Computed values

According to WC, the ScZrN2 (11-20) surface (R-3m) (film 9.6 angstroms in thickness) (remark: doubtful: it includes the strain energy of another functional's geometry) has a specific surface energy of 3.15 J/m^2. At the r2SCAN level, the (110) surface of LiAlS2 (lithium aluminum disulfide) (Pna21) (remark: may be polar) shows a specific surface energy of 0.72 J/m^2. According to PBEsol, the (101) surface of SrFe2P2 (I4/mmm) (7.1 Å film) has a specific surface energy of 1.74 J/m^2. According to r2SCAN, the ThNi2H6 (11-21) surface (P6/mmm) (spin-restricted) has a specific surface energy of 1.05 J/m^2. According to r2SCAN, the AgMg2AlTe4 (001) surface (I-42m) has a specific surface energy of 0.44 J/m^2. At the r2SCAN level, the Ca3Ir2 (10-11) surface (R-3) shows a specific surface energy of 0.73 J/m^2. According to r2SCAN+rVV10, the (100) surface of Sr2SeS (P4/mmm) (ending in half a plane of SrS over SrSe) has a specific surface energy of 0.80 J/m^2. According to PBEsol, the (100) surface of CoTi2O5 (Cmcm) has a specific surface energy of 0.86 J/m^2. According to r2SCAN, the CaTi2O5 (001) surface (Cmcm) has a specific surface energy of 0.92 J/m^2. At the r2SCAN+U level, the rhombohedral cuprous ferrite (11-20) surface (CuFeO2-terminated, with CuFeO2 beneath) shows a specific surface energy of 1.05 J/m^2. According to r2SCAN+rVV10, the AsTeSe (51-2) surface (C2/m) (terminated by As (out of AsTeSe), with TeSe (out of AsTeSe) and AsTeSe beneath) has a specific surface energy of 0.27 J/m^2. At the r2SCAN level, the ordered Mg0.125Zn0.875O (023) surface (Cm) shows a specific surface energy of 1.22 J/m^2. At the r2SCAN level, the NaGa3N3H (01-11) surface (P3m1) (remark: may be polar) shows a specific surface energy of 1.70 J/m^2. According to r2SCAN, the CaMg2As2 (10-11) surface (P-3m1) has a specific surface energy of 0.60 J/m^2. At the r2SCAN level, the Ti5TaC3 (10-1) surface (C2/m) shows a specific surface energy of 2.83 J/m^2. According to r2SCAN, the NiTi3S6 (10-10) surface (R-3) (NiTi3S6-terminated, with NiTi3S6 beneath) has a specific surface energy of 0.75 J/m^2. According to r2SCAN+rVV10, the GaSn16(BF4)7F28 (100) surface (Cm) has a specific surface energy of 0.19 J/m^2. According to PBEsol, the (10-11) surface of Cr8Ru5 (R-3m) (11.8 Å film) has a specific surface energy of 3.25 J/m^2. According to r2SCAN+U, the (201) surface of CaMnGeO4 (Pnma) (remark: may be polar) has a specific surface energy of 1.07 J/m^2. According to r2SCAN+rVV10, the SrGaGeH (01-11) surface (P3m1) (remark: may be polar) has a specific surface energy of 1.12 J/m^2. According to r2SCAN, the Na8SiO6 (0001) surface (P63cm) (remark: may be polar) has a specific surface energy of 0.65 J/m^2. According to r2SCAN, the Al3PSe3 (100) surface (Cmc21) has a specific surface energy of 0.38 J/m^2. According to r2SCAN, the TiIr2 (100) surface (C2/m) has a specific surface energy of 2.43 J/m^2. At the HSE06 level, the (0001) surface of Ba2Sr7 (P-3m1) (12.3 Å film) (remark: doubtful: it includes the strain energy of another functional's geometry) shows a specific surface energy of 0.39 J/m^2. At the GAM level, the ScZrGe (001) surface (P4/nmm) (film 22.5 angstroms in thickness) shows a specific surface energy of 0.77 J/m^2. At the r2SCAN level, the (001) surface of W2MoSi3 (P4/nmm) shows a specific surface energy of 2.40 J/m^2. According to r2SCAN, the NaNbS2 (10-10) surface (P63/mmc) (S-terminated, with NaNb beneath) has a specific surface energy of 1.34 J/m^2. According to r2SCAN+rVV10, the Al14Sb17 (01-12) surface (R3m) (remark: may be polar) has a specific surface energy of 0.73 J/m^2. According to SevenNet-0 (machine-learned potential), the In2Ga2N3As (11-20) surface (P3m1) (film 3.5 angstroms in thickness) has a specific surface energy of 0.43 J/m^2. At the SOGGA level, the PtPb2 (100) surface (I4/mcm) (film 10.5 angstroms in thickness) (remark: doubtful: it includes the strain energy of another functional's geometry) shows a specific surface energy of 0.61 J/m^2. At the r2SCAN level, the Ca4ZnO5 (101) surface (C2/m) shows a specific surface energy of 0.71 J/m^2. According to HSE06, the trirutile nickel tantalate (001) surface (film 13.5 angstroms in thickness) has a specific surface energy of 2.37 J/m^2.